LaRh2PtB [P4/mmm]; DFT-r2SCAN; cell volume V (Z = 1): 79.35 Å³
triclinic Ba2Cu4Te4O11Cl4 [P-1, triclinic]; DFT-r2SCAN; cell volume V (50 atoms): 888.5 Å³
triclinic YBi3O6 [P-1, triclinic]; r2SCAN+U; unit cell volume: 496.8 Å³; number of formula units Z: 3
rhombohedral HgBe4SSe4 [R3m, rhombohedral]; SOGGA; conventional cell volume (hexagonal axes, Z = 3): 545.2 Å³; volume per atom: 18.17 Å³
orthorhombic NaSrTa2O6 [Cmmm, orthorhombic]; DFT-r2SCAN; volume of the unit cell: 252.2 Å³; number of atoms in the cell: 20
monoclinic Lu2Sc2InN5 [C2, monoclinic]; DFT-PBEsol; cell volume V: 490.4 Å³; number of formula units Z: 4
B2NP [R3m]; AM05; cell volume V (hexagonal axes): 104.3 Å³; number of atoms in the cell: 12
Fe2AlB2 [Pbam]; DFT-r2SCAN; unit cell volume: 267.9 Å³; number of atoms in the cell: 30